Simulation summary

r2SCAN+rVV10 gives RbPaF6 in Cmme (remark: has imaginary modes) a wavenumber of the most imaginary phonon mode of -88 cm^-1, a maximum phonon frequency of 580 cm^-1 and a highest zone-centre LO frequency of 580 cm^-1.
r²SCAN gives Bi2 Ca1 F8 in C2/m (remark: has imaginary modes) a wavenumber of the most imaginary phonon mode of -121 cm^-1, a maximum phonon frequency of 477 cm^-1 and a highest zone-centre LO frequency of 460 cm^-1.